Calculated properties

| Crystal | Symmetry | Method | Remark | Result |
|---|---|---|---|---|
| SrMg4Ge2 | P42/mnm | DFT-r2SCAN | - | total magnetic moment 0.00 μB/formula unit |
| Ag2Sn2Si3As6 | I-42m | DFT-r2SCAN | - | net magnetic moment 0.00 μB/formula unit |
| TlSr3Fe4O12 | Amm2 | r²SCAN+U | the magnetic order is undecided | net moment 7.67 μB/formula unit |
| Sr3In2O5Cl2 | Cmc21 | r²SCAN+rVV10 | - | total spin moment per formula unit 0.00 μB |
| Heusler Co2MnTi | Fm-3m | DFT-PBE | - | total magnetic moment 4.94 μB/formula unit |
| La2Tm3Ru2 | C2/c | DFT-PBEsol | 4f moments left out | total spin moment 0.00 μB/formula unit |
| La2NBr3 | Ibam | DFT-r2SCAN | - | magnetic moment per formula unit 0.00 μB |
| VInF3 | Pm-3m | PBEsol+U | - | magnetic moment 0.00 μB/formula unit |
| α-quartz silicon(IV) oxide | P3121 | DFT-r2SCAN | - | total magnetic moment per formula unit 0.00 μB |
| Ra2PuSnO6 | Fm-3m | r²SCAN+U | - | magnetic moment 4.0 μB per formula unit |
| AuMn | Pm-3m | WC | not the ground state | net magnetic moment 4.1 μB per formula unit |
| MnTaO4 | P-1 | r²SCAN+U | - | magnetic moment 0.00 μB per formula unit |
| Mn4SSeTe2 | R3m | DFT (LDA) | another spin order may be lower | total spin moment 18.64 μB/formula unit |
| Mg3Zr9C2N10 | P-3m1 | DFT-r2SCAN | - | net magnetic moment 0.00 μB per formula unit |
| Hg3V2O8 | P21/c | r²SCAN+rVV10 | - | magnetic moment per formula unit 0.00 μB |
| FeVOF6 | P21 | r²SCAN+rVV10 | - | magnetic moment per formula unit 0.00 μB |
| SrCaHfIrO6 | I-4 | DFT-r2SCAN | another spin order may be lower | net moment 1.0 μB per formula unit |
| MoFeSi2 | P21 | DFT-r2SCAN | - | total spin moment per formula unit 0.00 μB |
| Zn12As7Te2 | C2/m | DFT-r2SCAN | - | net magnetic moment per formula unit 0.00 μB |
| La4Mn3FeSi4 | I-42m | DFT-PBE | another spin order may be lower | total spin moment per formula unit 4.94 μB |
| CrMnCoSi | F-43m | DFT-r2SCAN | doubtful: the run may have ended in a false, metastable or unconverged electronic or spin state | magnetic moment per formula unit 8.0 μB |
| indium orthovanadate-III | - | PBE+U | - | net magnetic moment per formula unit 0.00 μB |
| Mn4Pd4Pt5 | I4/m | DFT-r2SCAN | - | net moment 0.00 μB per formula unit |
| Ga2SiS | P-4m2 | r²SCAN+rVV10 | - | total spin moment 0.00 μB per formula unit |
| Hf3V3Nb2Co4 | I4/mmm | DFT-r2SCAN | doubtful: it relaxed to a cell whose proportions differ from the given one's by over 8%; another spin order may be lower | net magnetic moment per formula unit 7.15 μB |
| Ti4GeBi2 | I4/mcm | DFT-r2SCAN | - | net magnetic moment 0.00 μB/formula unit |
| Ba3YbRuIrO9 | P63mc | DFT-r2SCAN | - | total magnetic moment per formula unit 0.00 μB |
| NiTi(BO3)2 | R-3 | r²SCAN+U | - | magnetic moment 0.00 μB per formula unit |
| platinum(II) sulfate (PtSO4) | P42/m | DFT-r2SCAN | - | net magnetic moment 0.00 μB/formula unit |
| Cs3Ba2Nb2O8 | Cmcm | r²SCAN+rVV10 | - | net moment per formula unit 0.00 μB |
| Zn2B2O5 | Imm2 | DFT-r2SCAN | - | net magnetic moment 0.00 μB per formula unit |
| Ir2NiCu3 | P-3m1 | revTPSS | another spin order may be lower | total magnetic moment per formula unit 1.29 μB |